DFT results

| compound | symmetry | functional | remark | result |
|---|---|---|---|---|
| In5AlMn6Zr | P-6m2 | PET-OMat-S (machine-learned potential) | - | unit cell volume (Z = 1) 225.5 Å³; volume per atom 17.35 Å³ |
| MoCoSr2O6 | Fm-3m | r²SCAN+U | - | volume of the unit cell 496.4 Å³; number of atoms in the cell 40 |
| Zn3Cu2Sr | Cmcm | r²SCAN | - | cell volume (Z = 4) 423.1 Å³; volume per atom 17.63 Å³ |
| ZnAuAgSiSe4 | I-4 | GGA-PBEsol | - | unit cell volume (16 atoms) 375.4 Å³; volume per atom 23.46 Å³ |
| Ti4SnBiN2 | P-6m2 | r²SCAN | - | unit cell volume 119.8 Å³; number of atoms in the cell 8 |
| NSe2O | P-1 | rVV10 | doubtful: two programs disagree under rVV10 | unit cell volume 309.7 Å³; number of formula units Z 4 |
| MnZn3Se4 | P-43m | HSE | - | unit cell volume (Z = 1) 195.2 Å³ |
| Heusler Pd2MnGe | Fm-3m | r²SCAN | - | volume of the unit cell (16 atoms) 236.8 Å³ |
| lithium aluminum oxide (LiAlO2) | I-42d | HSE | - | cell volume V 161.2 Å³; number of atoms in the cell 16; volume per atom 10.08 Å³ |
| W4Se3STe4 | Cm | r²SCAN+D3(BJ) | - | unit cell volume (24 atoms) 557.6 Å³ |
| WCr3O8 | Immm | r²SCAN+U | - | volume of the conventional unit cell 244.3 Å³; number of atoms in the cell 24 |
| Mo2W | Fmmm | GGA-PBEsol | - | volume of the unit cell (Z = 4) 184.8 Å³ |
| CsK5S6 | Amm2 | PET-OMAD-S (machine-learned potential) | - | volume of the unit cell (24 atoms) 743.3 Å³ |
| BeHg3S4 | R3m | r²SCAN | - | cell volume (hexagonal axes) 551.4 Å³; number of formula units Z 3 |
| wurtzite gallium(III) nitride | P6_3mc | GGA-PBEsol | - | unit cell volume 47.37 Å³; number of formula units Z 2 |
| C28H14O6 | P2_1/c | SevenNet-0+D3(BJ) (machine-learned potential) | - | conventional cell volume 928.3 Å³; number of atoms in the cell 96; volume per atom 9.670 Å³ |
| SnSi4GeN8 | Pm | r²SCAN | - | cell volume V 163.1 Å³; number of atoms in the cell 14 |
| haydeeite (Cu3MgO6H6Cl2) | - | GGA-PBE | - | conventional cell volume (18 atoms) 202.3 Å³ |
| titanium sesquisulfide (Ti2S3) | C2/m | r²SCAN | - | volume of the conventional unit cell (20 atoms) 349.6 Å³; volume per atom 17.48 Å³ |
| B2 TiRu | Pm-3m | PET-OMAD-S (machine-learned potential) | - | cell volume (2 atoms) 28.21 Å³ |
| RuGe | Pm-3m | PET-MAD-S 1.6 (machine-learned potential) | - | cell volume V (Z = 1) 27.27 Å³; volume per atom 13.63 Å³ |
| LaTeI | P4/nmm | WC | - | unit cell volume (Z = 2) 199.1 Å³ |
| Rb2TeBrCl5 | I4mm | r²SCAN | - | unit cell volume (18 atoms) 565.4 Å³ |
| GeSn2S4Se2 | C2/m | PET-MAD-S 1.6+D3(BJ) (machine-learned potential) | - | volume of the conventional unit cell 413.7 Å³; number of atoms in the cell 18 |